Calculated properties

Cu2ZnSiTe2Se2 (C2) / HSE06 hybrid DFT / calculated band gap: 1.58 eV
AlB3As4 (R3m), at 20 GPa / GFN1-xTB (tight binding) / volume: 13.2 Å³ per atom
Li2ZrCl6 (P-31m) / r²SCAN+rVV10 / magnetic moment: 0.00 μB per atom
ordered RhSn1.5Ge0.5 (Fmm2), on the lattice of Rh2InSn3 / PET-OMat-S (machine-learned potential) / lowest optical phonon at the zone centre (negative if imaginary): -42.27 cm⁻¹